| Compound | Space group | Functional | Result |
|---|---|---|---|
| Li4Fe3NiO8 | R-3m | PBE+U | unit cell volume (hexagonal axes, 48 atoms) 443.5 Å³; volume per atom 9.240 Å³ |
| La5LuO9 | Cm | PBEsol | unit cell volume (30 atoms) 463.6 Å³ |
| ScIn2AlN4 | Pmm2 | SevenNet-0 (machine-learned potential) | cell volume 93.45 Å³; number of atoms in the cell 8 |
| perovskite LiNiH3 | - | r2SCAN | cell volume 33.25 Å³; number of atoms in the cell 5 |